- MgPd6Zn (P4/mmm): DFT (r2SCAN) unit-cell volume 118.8 Å³, number of atoms in the cell 8
- orthorhombic Cu1 O4 Zn3 (Amm2, No. 38): MACE-MPA-0 (machine-learned potential) unit-cell volume 197.6 Å³, number of atoms in the cell 16